{"compound": "BeGaAlSiN4", "space_group": "#7", "method": "r2SCAN meta-GGA", "unit cell volume (16 atoms) [Å³]": 152.8}
{"compound": "Sr4Os6O19", "space_group": "#197", "method": "r2SCAN meta-GGA", "unit cell volume [Å³]": 780.7, "number of atoms in the cell": 58, "volume per atom [Å³]": 13.46}
{"compound": "Sc2Te2Se", "space_group": "Immm", "method": "MACE-MPA-0 (machine-learned potential)", "unit cell volume (Z = 2) [Å³]": 282.8, "volume per atom [Å³]": 28.28}
{"compound": "TaP", "space_group": "#109", "method": "r2SCAN meta-GGA", "unit cell volume [Å³]": 125.9, "number of formula units Z": 4}
{"compound": "InAlO3", "space_group": "#155", "method": "DFT (PBEsol)", "unit cell volume (hexagonal axes) [Å³]": 316.8, "number of atoms in the cell": 30}
{"compound": "K2LiGaAs2", "space_group": "Cmce", "method": "DFT (PBEsol)", "unit cell volume [Å³]": 1165, "number of formula units Z": 8}
{"compound": "Tl2CN2", "space_group": "#2", "method": "HSE06+D3", "unit cell volume [Å³]": 297.1, "number of formula units Z": 3, "volume per atom [Å³]": 19.81}
{"compound": "In7NSb6", "space_group": "#160", "method": "DFT (PBEsol)", "unit cell volume (hexagonal axes, 42 atoms) [Å³]": 1336}
{"compound": "ScPdP", "space_group": "#62", "method": "r2SCAN meta-GGA", "unit cell volume [Å³]": 189.2, "number of formula units Z": 4, "volume per atom [Å³]": 15.77}
{"compound": "ceria (CeO2)", "space_group": "Fm-3m", "method": "revPBE", "unit cell volume (Z = 4) [Å³]": 166.4}
{"compound": "YTlS2", "space_group": "#194", "method": "r2SCAN meta-GGA", "unit cell volume (8 atoms) [Å³]": 209.4}
{"compound": "Mg2Ga2S2Se3", "space_group": "#164", "method": "DFT-LDA", "unit cell volume (Z = 1) [Å³]": 191.5, "volume per atom [Å³]": 21.28}
{"compound": "Cs3K2InCl6", "space_group": "#12", "method": "r2SCAN+rVV10", "unit cell volume (Z = 2) [Å³]": 856.6}
{"compound": "Mg2MoO5", "space_group": "#63", "method": "r2SCAN meta-GGA", "unit cell volume [Å³]": 378.7, "number of atoms in the cell": 32}
{"compound": "MoOS", "space_group": "P4/nmm", "method": "DFT-LDA", "unit cell volume [Å³]": 78.96, "number of atoms in the cell": 6, "volume per atom [Å³]": 13.16}
{"compound": "BaSr3SnGe3", "space_group": "Pmm2", "method": "r2SCAN meta-GGA", "unit cell volume [Å³]": 252.8, "number of atoms in the cell": 8}
{"compound": "ZrSn(BO3)2", "space_group": "#148", "method": "r2SCAN meta-GGA", "unit cell volume (hexagonal axes, 30 atoms) [Å³]": 364.5}
{"compound": "La5Cu4Al", "space_group": "#123", "method": "PET-OMat-S (machine-learned potential)", "unit cell volume [Å³]": 250.0, "number of formula units Z": 1}
{"compound": "Mg2NiPd", "space_group": "Fm-3m", "method": "optPBE-vdW", "unit cell volume [Å³]": 244.2, "number of atoms in the cell": 16}
{"compound": "ordered Sc0.5Al0.5N", "space_group": "#156", "method": "RPBE", "unit cell volume [Å³]": 51.10, "number of atoms in the cell": 4}
{"compound": "NaCl", "method": "PET-MAD-S 1.6 (machine-learned potential)", "unit cell volume (Z = 4) [Å³]": 175.9, "volume per atom [Å³]": 21.98}
{"compound": "CsRb2As", "space_group": "#225", "method": "HSE06 hybrid DFT", "unit cell volume [Å³]": 639.1, "number of atoms in the cell": 16}
{"compound": "InYO2", "space_group": "P63/mmc", "method": "SevenNet-0 (machine-learned potential)", "remark": "doubtful: it relaxed to a cell whose proportions differ from the given one's by over 8%", "unit cell volume [Å³]": 137.2, "number of atoms in the cell": 8}
{"compound": "CaAcAlHfO6", "space_group": "#4", "method": "r2SCAN meta-GGA", "unit cell volume (20 atoms) [Å³]": 245.0, "volume per atom [Å³]": 12.25}
{"compound": "AgAl", "space_group": "P4/mmm", "method": "EAM (force field)", "unit cell volume (Z = 1) [Å³]": 33.48}
{"compound": "CoMnS2", "space_group": "#186", "method": "r2SCAN meta-GGA", "unit cell volume (Z = 2) [Å³]": 157.0}
{"compound": "K2AgAuSeS", "space_group": "#8", "method": "MACE-MPA-0 (machine-learned potential)", "unit cell volume (24 atoms) [Å³]": 661.5}
{"compound": "Sb2SSeTe", "space_group": "R3m", "method": "r2SCAN+rVV10", "unit cell volume (hexagonal axes, Z = 3) [Å³]": 418.9}
{"compound": "SrAuGe3", "space_group": "#107", "method": "SevenNet-0 (machine-learned potential)", "unit cell volume [Å³]": 224.7, "number of atoms in the cell": 10, "volume per atom [Å³]": 22.47}
{"compound": "SrMgGe", "space_group": "#62", "method": "r2SCAN meta-GGA", "unit cell volume [Å³]": 309.2, "number of formula units Z": 4}
{"compound": "TiCu2F8", "space_group": "#164", "method": "mBEEF", "unit cell volume [Å³]": 133.2, "number of formula units Z": 1}
{"compound": "HfZrTi2N4", "space_group": "#65", "method": "DFT (PBEsol)", "unit cell volume [Å³]": 169.4, "number of formula units Z": 2, "volume per atom [Å³]": 10.59}